DFT results

* AgAlGaNaO4 (P3m1): r²SCAN+rVV10 (remark: or more) hole effective mass in the heaviest direction 50 m_e